According to r2SCAN+U, hexagonal cesium manganese fluoride in P6_3/mmc has a ΔE_f of -3.02 eV atom⁻¹. According to r2SCAN+rVV10, Rb2La2CeS6 in C2/m has a 4f-projected electron count per Ce site in the occupied bands of 1.0, a band center ε_4f − E_VBM of occupied Ce states of -0.47 eV, a 3p-projected electron count per S site in the occupied bands of 4.8 and a band center ε_3p − E_VBM of occupied S states of -1.05 eV. At the HSE06 level, MgZn4(Se2O4)(Se2O5)2(SeO3)2 in P1 shows a theoretical bandgap energy of 3.29 eV. According to r2SCAN+rVV10, Li2SrSiTe4 in I-42m has an effective hole mass parallel to the ab plane of 0.41 mₑ and a hole effective mass along the c axis of 0.90 mₑ. According to r2SCAN, ZnAl4As4Se in R3m (remark: signs depend on the cell's orientation) has a r33^el of -2.07 pm/V, a r22^el of 1.38 pm/V, a r51^el of 1.07 pm/V and a r13^el of 1.08 pm/V. According to r2SCAN+rVV10, AcIF2 in P-3m1 has a 6d-projected electron count per Ac site in the occupied bands of 1.1, a band center ε_6d − E_VBM of occupied Ac states of -4.07 eV, a 5f-projected electron count per Ac site in the occupied bands of 0.4, a band center ε_5f − E_VBM of occupied Ac states of -3.91 eV, a 5p-projected electron count per I site in the occupied bands of 5.2 and a band center ε_5p − E_VBM of occupied I states of -0.98 eV. At the r2SCAN+rVV10 with HSE06 band edges level, F-43m ScNiBi(110) on F-43m AlSb(110) shows a band offset VBM(film) − VBM(substrate) of 1.14 eV and a band offset CBM(film) − CBM(substrate) of -0.212 eV. At the PBEsol level, RuRh3 in R-3m shows a ΔE_f of 0.01 eV atom⁻¹. According to r2SCAN+rVV10, Bi3InS6 in P2_1/m has an effective mass of electrons along the crystallographic b axis of 0.34 mₑ, an electron effective mass in a direction tilted 8 degrees from the perpendicular to the ab plane of 0.59 mₑ and an electron effective mass along a direction 8° from [100] of 0.76 mₑ. At the r2SCAN level, SrNiNpS3 in Cmcm shows an average Sr Bader charge of 1.53 e, an average Ni Bader charge of 0.25 e, an average Np Bader charge of 1.87 e and an average S Bader charge of -1.22 e. At the HSE06 level, MnAlCrO4 in Imma shows a high-frequency dielectric constant ε_∞ of 3.85, a refractive index of 1.96, an optical birefringence of 0.073, a sub-bandgap reflectance of 0.106 and an electronic polarisability of 8.39 Å³ per formula unit. According to HSE06 + spin-orbit coupling, BaAg2SnSe2S2 in C2 has an intrinsic Seebeck coefficient along the direction of highest electrical conductivity at 600 K of -287 μV K⁻¹, an intrinsic Seebeck coefficient along the direction of highest electrical conductivity at 900 K of -179 μV K⁻¹, a zero-doping Seebeck coefficient at 600 K in the second most conductive principal direction of 60 μV K⁻¹, a zero-doping Seebeck coefficient at 900 K in the second most conductive principal direction of 97 μV K⁻¹, a S (undoped, third-best conducting axis, 600 K) of -259 μV K⁻¹ and a S (undoped, third-best conducting axis, 900 K) of -167 μV K⁻¹. At the r2SCAN+rVV10 level, RbNa3Be4Cl12 in R32 shows a conduction-band effective mass of 0.46 mₑ. According to r2SCAN, BaPdIrO6 in P312 has a ΔE_f of -1.25 eV atom⁻¹. At the r2SCAN+rVV10 with HSE06 band edges level, a film of monoclinic As2Te3 (001) on orthorhombic DyCl3 (001) (remark: 4f levels left out) shows a band offset VBM(film) − VBM(substrate) of 3.74 eV and a band offset CBM(film) − CBM(substrate) of -0.381 eV. According to r2SCAN+rVV10, Y4BeI5 in C2/m has a reflectance at 450 nm of 22 %, a reflectance at 550 nm of 21 %, a reflectance at 633 nm of 23 % and a reflectance at 650 nm of 23 %. According to r2SCAN+rVV10, Cmcm BaPdS2(110) on Pmn21 AgCd2GaS4(110) has an ideal work of separation of 0.47 J/m2, a shortest film–substrate distance of 2.55 Å and an interfacial dipole of -1.35 eV. According to PBEsol, calcium disulfide in Immm has a softest optical mode frequency at q = 0 (negative if unstable) of 127.9 1/cm. At the r2SCAN level, LaRuGa2 in P2_1/m shows an orbital-resolved DOS at E_F for La 5d (eV⁻¹ per La atom) of 0.28, an orbital-resolved DOS at E_F for La 4f (eV⁻¹ per La atom) of 0.073, an orbital-resolved DOS at E_F for Ru 4d (eV⁻¹ per Ru atom) of 0.61, an orbital-resolved DOS at E_F for Ga 4s (eV⁻¹ per Ga atom) of 0.026 and an orbital-resolved DOS at E_F for Ga 4p (eV⁻¹ per Ga atom) of 0.24. At the r2SCAN level, LiSr3NbO6 in R-3c shows a mean on-site force constant Φ_ii of Li of 32 N/m, a mean on-site force constant Φ_ii of Sr of 129 N/m, a mean on-site force constant Φ_ii of Nb of 469 N/m and a mean on-site force constant Φ_ii of O of 155 N/m. At the r2SCAN level, HfMn6Si6 in P6/mmm shows a logarithmic volume derivative of the magnetic moment of 1.12 and a bulk modulus of 176 GPa. According to r2SCAN, LiMg2ReN4 in Pmn2_1 has a theoretical smallest direct gap of 3.25 eV and a theoretical band-gap energy (incl. SOC) of 3.17 eV. According to HSE06, niobium oxide arsenate in P-1 has a theoretical smallest direct gap of 4.14 eV, a theoretical band-gap energy (incl. SOC) of 3.95 eV, a crystallographic density D_x of 5.58 g/cm³ and an E_compound − E_competing phases of 132 meV atom⁻¹. According to r2SCAN, LaInPO in R-3m has a 5d-projected electron count per La site in the occupied bands of 1.4, a band center ε_5d − E_VBM of occupied La states of -3.68 eV, a 4f-projected electron count per La site in the occupied bands of 0.2, a band center ε_4f − E_VBM of occupied La states of -2.71 eV, a 5s-projected electron count per In site in the occupied bands of 1.1 and a band center ε_5s − E_VBM of occupied In states of -5.44 eV. At the r2SCAN level, Mg4WRh5 in P4/mmm shows an imaginary dielectric function ε_2 (interband only) at 3 eV of 12 and an imaginary dielectric function ε_2 (interband only) at 5 eV of 7.5. According to r2SCAN, CaCu4Sn2 in I4/mcm has a perceptual lightness L* of 78, a CIELAB red-green coordinate a* of 0.00, a CIELAB b* of -1 and a C* of 1. At the r2SCAN level, TiCu2 in Cmcm shows a T_N of 193 K, a mean-field ordering temperature of 372 K, a Weiss temperature of 218 K, a magnon energy bandwidth of 523 meV, a highest magnon speed of 47 km s⁻¹ and a minimum magnon velocity v_min of 27 km s⁻¹. According to r2SCAN, Hf5Zr3N2 in Ibam has a number of electrons outside the atoms per formula unit of 0.04. According to r2SCAN, Ho2HgO4 in C2/m has a crystallographic density D_x of 9.68 g/cm³ and an E_compound − E_competing phases of -11 meV atom⁻¹. At the r2SCAN+rVV10 level, Ba2Ce3Se8 in C2/m shows an average Ba Bader charge of 1.50 e, an average Ce Bader charge of 1.86 e and an average Se Bader charge of -1.07 e. In experiments on V7S8 (P3121), the density is 4.545 g/cm³ (eliopoulosite, single crystal, from X-ray cell and empirical formula with minor Ni, Fe, Co, Mo, X-ray density). According to r2SCAN, V7S8 in P3121 has an energy above the convex hull of 9 meV atom⁻¹, a cohesive energy of the solid of 5.06 eV atom⁻¹ and a crystallographic density D_x of 4.19 g/cm³. At the r2SCAN + spin-orbit coupling level, V2Ni3Si in P6_3/mmc shows a total spin magnetisation (μ₀M_spin) of 0.64 T.